Simulation summary

When dicalcium iron hexahydride (space group Fm-3m, cubic) is calculated with r2SCAN meta-GGA, the heat of formation is -0.61 eV per atom.

We ran r2SCAN meta-GGA on a random alloy of Ru0.5Re0.5 (space group P6_3/mmc, hexagonal) and found that its volume per atom is 14.1 Å³ per atom.